{"formula": "Ti5Re4Al", "sg": "P4/mmm", "xc": "r²SCAN", "spin polarization of the current (negative for minority spin) [%]": 0.00, "minimum plasma energy ħω_p over all directions [eV]": 2.98, "maximum directional plasma frequency ω_p,max [eV]": 5.50, "ρ_0λ [10⁻¹⁶ Ω m²]": 11.0, "resistivity–mean free path product along the most favorable axis [10⁻¹⁶ Ω m²]": 8.3, "ρλ along the worst axis [10⁻¹⁶ Ω m²]": 29.5}
{"formula": "rhombohedral TaNbO₃F₃", "sg": "R3m", "xc": "r²SCAN", "spin polarization of the current (negative for minority spin) [%]": 0.00, "minimum plasma energy ħω_p over all directions [eV]": 0.89, "maximum directional plasma frequency ω_p,max [eV]": 3.32, "ρ_0λ [10⁻¹⁶ Ω m²]": 29.2, "resistivity–mean free path product along the most favorable axis [10⁻¹⁶ Ω m²]": 20.2, "ρλ along the worst axis [10⁻¹⁶ Ω m²]": 271.0}
{"formula": "tetragonal SrTa₄O₆", "sg": "P4/mmm", "xc": "r²SCAN", "spin polarization of the current (negative for minority spin) [%]": 0.00, "minimum plasma energy ħω_p over all directions [eV]": 2.87, "maximum directional plasma frequency ω_p,max [eV]": 3.49, "ρ_0λ [10⁻¹⁶ Ω m²]": 26.3, "resistivity–mean free path product along the most favorable axis [10⁻¹⁶ Ω m²]": 25.1, "ρλ along the worst axis [10⁻¹⁶ Ω m²]": 29.0}
{"formula": "orthorhombic HfCu₅Al₇", "sg": "Imm2", "xc": "r²SCAN", "spin polarization of the current (negative for minority spin) [%]": 0.00, "minimum plasma energy ħω_p over all directions [eV]": 3.42, "maximum directional plasma frequency ω_p,max [eV]": 5.03, "ρ_0λ [10⁻¹⁶ Ω m²]": 19.3, "resistivity–mean free path product along the most favorable axis [10⁻¹⁶ Ω m²]": 13.5, "ρλ along the worst axis [10⁻¹⁶ Ω m²]": 28.4}
{"formula": "tetragonal Au₅HgSi", "sg": "P4/mmm", "xc": "r²SCAN", "spin polarization of the current (negative for minority spin) [%]": 0.00, "minimum plasma energy ħω_p over all directions [eV]": 7.16, "maximum directional plasma frequency ω_p,max [eV]": 7.22, "ρ_0λ [10⁻¹⁶ Ω m²]": 10.6, "resistivity–mean free path product along the most favorable axis [10⁻¹⁶ Ω m²]": 10.5, "ρλ along the worst axis [10⁻¹⁶ Ω m²]": 10.9}
{"formula": "trigonal Ca₃BiTe₂", "sg": "P-3m1", "xc": "r²SCAN+rVV10", "spin polarization of the current (negative for minority spin) [%]": 0.00, "Fermi velocity (RMS average) [10⁵ m/s]": 4.85, "minimum plasma energy ħω_p over all directions [eV]": 0.14, "ρ_0λ [10⁻¹⁶ Ω m²]": 41.5, "resistivity–mean free path product along the most favorable axis [10⁻¹⁶ Ω m²]": 27.7, "Drude plasma frequency for E ∥ a [eV]": 3.11}
{"formula": "cubic perovskite KBiO3", "sg": "Pm-3m", "xc": "r²SCAN", "spin polarization of the current (negative for minority spin) [%]": 0.00, "minimum plasma energy ħω_p over all directions [eV]": 2.52, "maximum directional plasma frequency ω_p,max [eV]": 2.52, "ρ_0λ [10⁻¹⁶ Ω m²]": 34.8, "resistivity–mean free path product along the most favorable axis [10⁻¹⁶ Ω m²]": 34.8, "ρλ along the worst axis [10⁻¹⁶ Ω m²]": 34.8}
{"formula": "hexagonal ZrTi", "sg": "P-6m2", "xc": "r²SCAN", "spin polarization of the current (negative for minority spin) [%]": 0.00, "minimum plasma energy ħω_p over all directions [eV]": 3.60, "maximum directional plasma frequency ω_p,max [eV]": 3.85, "ρ_0λ [10⁻¹⁶ Ω m²]": 13.8, "resistivity–mean free path product along the most favorable axis [10⁻¹⁶ Ω m²]": 13.3, "ρλ along the worst axis [10⁻¹⁶ Ω m²]": 14.0}
{"formula": "tetragonal NdPdSb₂", "sg": "P4/nmm", "xc": "r²SCAN", "spin polarization of the current (negative for minority spin) [%]": 0.00, "minimum plasma energy ħω_p over all directions [eV]": 2.32, "maximum directional plasma frequency ω_p,max [eV]": 4.40, "ρ_0λ [10⁻¹⁶ Ω m²]": 18.3, "resistivity–mean free path product along the most favorable axis [10⁻¹⁶ Ω m²]": 14.1, "ρλ along the worst axis [10⁻¹⁶ Ω m²]": 44.4}